compound, symmetry, case, method, remark, result
gamma-MoC, No. 187, mobile electrons, HSE06 with spin–orbit coupling, -, Seebeck coefficient S at T = 300 K and doping concentration 1e+18 cm⁻³ 7 μV/K; Seebeck coefficient S at T = 300 K and doping concentration 1e+19 cm⁻³ 7 μV/K; Seebeck coefficient S at T = 300 K and doping concentration 1e+20 cm⁻³ 7 μV/K; Seebeck coefficient S at T = 300 K and doping concentration 1e+21 cm⁻³ 6 μV/K
ordered Hf0.75Zr0.25O2, No. 1, mobile electrons, HSE06 with spin–orbit coupling, -, Seebeck coefficient S at T = 300 K and doping concentration 1e+18 cm⁻³ -647 μV/K; Seebeck coefficient S at T = 300 K and doping concentration 1e+19 cm⁻³ -450 μV/K; Seebeck coefficient S at T = 300 K and doping concentration 1e+20 cm⁻³ -262 μV/K; Seebeck coefficient S at T = 300 K and doping concentration 1e+21 cm⁻³ -111 μV/K
LaTeCl, P4/nmm, electrons, HSE06 with spin–orbit coupling, -, Seebeck coefficient S at T = 300 K and doping concentration 1e+18 cm⁻³ -377 μV/K; Seebeck coefficient S at T = 300 K and doping concentration 1e+19 cm⁻³ -189 μV/K; Seebeck coefficient S at T = 300 K and doping concentration 1e+20 cm⁻³ -56 μV/K
Sr2NI, No. 166, mobile electrons, r2SCAN with spin–orbit coupling, -, Seebeck coefficient S at T = 300 K and doping concentration 1e+18 cm⁻³ -521 μV/K; Seebeck coefficient S at T = 300 K and doping concentration 1e+19 cm⁻³ -325 μV/K; Seebeck coefficient S at T = 300 K and doping concentration 1e+20 cm⁻³ -145 μV/K; Seebeck coefficient S at T = 300 K and doping concentration 1e+21 cm⁻³ -42 μV/K
Cs3TiF7, No. 127, mobile electrons, HSE06 with spin–orbit coupling, "The electrons are so heavy that they may hop rather than move in bands, which the calculation assumes", Seebeck coefficient S at T = 300 K and doping concentration 1e+18 cm⁻³ -825 μV/K; Seebeck coefficient S at T = 300 K and doping concentration 1e+19 cm⁻³ -627 μV/K; Seebeck coefficient S at T = 300 K and doping concentration 1e+20 cm⁻³ -428 μV/K; Seebeck coefficient S at T = 300 K and doping concentration 1e+21 cm⁻³ -229 μV/K
Na2PtO3, No. 70, holes, HSE06 with spin–orbit coupling, -, Seebeck coefficient S at T = 300 K and doping concentration 1e+18 cm⁻³ 698 μV/K; Seebeck coefficient S at T = 300 K and doping concentration 1e+19 cm⁻³ 499 μV/K; Seebeck coefficient S at T = 300 K and doping concentration 1e+20 cm⁻³ 304 μV/K; Seebeck coefficient S at T = 300 K and doping concentration 1e+21 cm⁻³ 124 μV/K
MgInGaSe4, No. 82, mobile electrons, HSE06 with spin–orbit coupling, -, Seebeck coefficient S at T = 300 K and doping concentration 1e+18 cm⁻³ -293 μV/K; Seebeck coefficient S at T = 300 K and doping concentration 1e+19 cm⁻³ -120 μV/K; Seebeck coefficient S at T = 300 K and doping concentration 1e+20 cm⁻³ -32 μV/K
BaZnSiO4, No. 173, mobile electrons, r2SCAN with spin–orbit coupling, -, Seebeck coefficient S at T = 300 K and doping concentration 1e+18 cm⁻³ -387 μV/K; Seebeck coefficient S at T = 300 K and doping concentration 1e+19 cm⁻³ -201 μV/K; Seebeck coefficient S at T = 300 K and doping concentration 1e+20 cm⁻³ -70 μV/K
Sr2(SeO4)F2, No. 15, mobile electrons, HSE06 with spin–orbit coupling, -, Seebeck coefficient S at T = 300 K and doping concentration 1e+18 cm⁻³ -424 μV/K; Seebeck coefficient S at T = 300 K and doping concentration 1e+19 cm⁻³ -232 μV/K; Seebeck coefficient S at T = 300 K and doping concentration 1e+20 cm⁻³ -80 μV/K
Bi2O2Se, No. 139, holes, HSE06 with spin–orbit coupling, -, Seebeck coefficient S at T = 300 K and doping concentration 1e+18 cm⁻³ 609 μV/K; Seebeck coefficient S at T = 300 K and doping concentration 1e+19 cm⁻³ 411 μV/K; Seebeck coefficient S at T = 300 K and doping concentration 1e+20 cm⁻³ 216 μV/K; Seebeck coefficient S at T = 300 K and doping concentration 1e+21 cm⁻³ 79 μV/K
Ga2GeTe, No. 122, holes, r2SCAN with spin–orbit coupling, "The undoped crystal's own electrons and holes change the coefficient by 10 μV/K or more up to 10¹⁸ per cm³ at 900 K, and the second set's often at heavier doping and lower temperature too. Those values hang on the gap, and on giving electrons and holes the same relaxation time. r2SCAN usually makes a gap too narrow. HSE06 gives these bands a gap of 1.00 eV", Seebeck coefficient S at T = 300 K and doping concentration 1e+18 cm⁻³ 380 μV/K; Seebeck coefficient S at T = 300 K and doping concentration 1e+19 cm⁻³ 213 μV/K; Seebeck coefficient S at T = 300 K and doping concentration 1e+20 cm⁻³ 87 μV/K; Seebeck coefficient S at T = 300 K and doping concentration 1e+21 cm⁻³ 35 μV/K
PdSiSe3, C2/m, electrons, HSE06 with spin–orbit coupling, -, Seebeck coefficient S at T = 300 K and doping concentration 1e+18 cm⁻³ -464 μV/K; Seebeck coefficient S at T = 300 K and doping concentration 1e+19 cm⁻³ -270 μV/K; Seebeck coefficient S at T = 300 K and doping concentration 1e+20 cm⁻³ -108 μV/K; Seebeck coefficient S at T = 300 K and doping concentration 1e+21 cm⁻³ -37 μV/K
monoclinic TbO(OH), -, mobile electrons, r2SCAN with spin–orbit coupling, -, Seebeck coefficient S at T = 300 K and doping concentration 1e+18 cm⁻³ -396 μV/K; Seebeck coefficient S at T = 300 K and doping concentration 1e+19 cm⁻³ -206 μV/K; Seebeck coefficient S at T = 300 K and doping concentration 1e+20 cm⁻³ -66 μV/K; Seebeck coefficient S at T = 300 K and doping concentration 1e+21 cm⁻³ -34 μV/K
Y2TeO6, No. 19, holes, r2SCAN with spin–orbit coupling, "The holes are so heavy that they may hop rather than move in bands, which the calculation assumes", Seebeck coefficient S at T = 300 K and doping concentration 1e+18 cm⁻³ 807 μV/K; Seebeck coefficient S at T = 300 K and doping concentration 1e+19 cm⁻³ 608 μV/K; Seebeck coefficient S at T = 300 K and doping concentration 1e+20 cm⁻³ 409 μV/K; Seebeck coefficient S at T = 300 K and doping concentration 1e+21 cm⁻³ 208 μV/K
Si(CN2)2, No. 224, mobile electrons, r2SCAN with spin–orbit coupling, -, Seebeck coefficient S at T = 300 K and doping concentration 1e+18 cm⁻³ -711 μV/K; Seebeck coefficient S at T = 300 K and doping concentration 1e+19 cm⁻³ -512 μV/K; Seebeck coefficient S at T = 300 K and doping concentration 1e+20 cm⁻³ -316 μV/K; Seebeck coefficient S at T = 300 K and doping concentration 1e+21 cm⁻³ -128 μV/K
Li4Sr3Si2N6, No. 12, mobile electrons, r2SCAN with spin–orbit coupling, -, Seebeck coefficient S at T = 300 K and doping concentration 1e+18 cm⁻³ -518 μV/K; Seebeck coefficient S at T = 300 K and doping concentration 1e+19 cm⁻³ -321 μV/K; Seebeck coefficient S at T = 300 K and doping concentration 1e+20 cm⁻³ -137 μV/K; Seebeck coefficient S at T = 300 K and doping concentration 1e+21 cm⁻³ -33 μV/K
TaON, I41md, holes, HSE06 with spin–orbit coupling, -, Seebeck coefficient S at T = 300 K and doping concentration 1e+18 cm⁻³ 495 μV/K; Seebeck coefficient S at T = 300 K and doping concentration 1e+19 cm⁻³ 299 μV/K; Seebeck coefficient S at T = 300 K and doping concentration 1e+20 cm⁻³ 124 μV/K; Seebeck coefficient S at T = 300 K and doping concentration 1e+21 cm⁻³ 35 μV/K
Ba4BiPO, No. 107, holes, r2SCAN with spin–orbit coupling, "The undoped crystal's own electrons and holes change the coefficient by 10 μV/K or more up to 10¹⁸ per cm³ at 600 K and up to 10¹⁹ at 900 K, and the second set's often at heavier doping and lower temperature too. Those values hang on the gap, and on giving electrons and holes the same relaxation time. r2SCAN usually makes a gap too narrow. HSE06 gives these bands a gap of 0.69 eV", Seebeck coefficient S at T = 300 K and doping concentration 1e+18 cm⁻³ 366 μV/K; Seebeck coefficient S at T = 300 K and doping concentration 1e+19 cm⁻³ 183 μV/K; Seebeck coefficient S at T = 300 K and doping concentration 1e+20 cm⁻³ 65 μV/K; Seebeck coefficient S at T = 300 K and doping concentration 1e+21 cm⁻³ 15 μV/K
CeHf3O8, No. 1, mobile electrons, r2SCAN with spin–orbit coupling, "The electrons are so heavy that they may hop rather than move in bands, which the calculation assumes", Seebeck coefficient S at T = 300 K and doping concentration 1e+18 cm⁻³ -810 μV/K; Seebeck coefficient S at T = 300 K and doping concentration 1e+19 cm⁻³ -612 μV/K; Seebeck coefficient S at T = 300 K and doping concentration 1e+20 cm⁻³ -413 μV/K; Seebeck coefficient S at T = 300 K and doping concentration 1e+21 cm⁻³ -210 μV/K
ordered Hf0.875Ti0.125O2, No. 2, holes, HSE06, -, Seebeck coefficient S at T = 300 K and doping concentration 1e+18 cm⁻³ 676 μV/K; Seebeck coefficient S at T = 300 K and doping concentration 1e+19 cm⁻³ 478 μV/K; Seebeck coefficient S at T = 300 K and doping concentration 1e+20 cm⁻³ 283 μV/K; Seebeck coefficient S at T = 300 K and doping concentration 1e+21 cm⁻³ 97 μV/K
SrBe3O4, No. 190, mobile electrons, r2SCAN with spin–orbit coupling, -, Seebeck coefficient S at T = 300 K and doping concentration 1e+18 cm⁻³ -406 μV/K; Seebeck coefficient S at T = 300 K and doping concentration 1e+19 cm⁻³ -215 μV/K; Seebeck coefficient S at T = 300 K and doping concentration 1e+20 cm⁻³ -70 μV/K
CuInSe2, No. 115, mobile electrons, r2SCAN with spin–orbit coupling, "The undoped crystal's own electrons and holes change the coefficient by 10 μV/K or more up to 10¹⁸ per cm³ at 300 K, up to 10¹⁹ at 600 K and up to 10¹⁹ at 900 K, and the second set's often at heavier doping and lower temperature too. Those values hang on the gap, and on giving electrons and holes the same relaxation time. r2SCAN usually makes a gap too narrow", Seebeck coefficient S at T = 300 K and doping concentration 1e+18 cm⁻³ -82 μV/K; Seebeck coefficient S at T = 300 K and doping concentration 1e+19 cm⁻³ -50 μV/K
Mg2TeSe, P3m1, holes, r2SCAN with spin–orbit coupling, -, Seebeck coefficient S at T = 300 K and doping concentration 1e+18 cm⁻³ 498 μV/K; Seebeck coefficient S at T = 300 K and doping concentration 1e+19 cm⁻³ 303 μV/K; Seebeck coefficient S at T = 300 K and doping concentration 1e+20 cm⁻³ 123 μV/K; Seebeck coefficient S at T = 300 K and doping concentration 1e+21 cm⁻³ 25 μV/K
BaAgRhF6, P312, electrons, HSE06 with spin–orbit coupling, -, Seebeck coefficient S at T = 300 K and doping concentration 1e+18 cm⁻³ -739 μV/K; Seebeck coefficient S at T = 300 K and doping concentration 1e+19 cm⁻³ -541 μV/K; Seebeck coefficient S at T = 300 K and doping concentration 1e+20 cm⁻³ -346 μV/K; Seebeck coefficient S at T = 300 K and doping concentration 1e+21 cm⁻³ -168 μV/K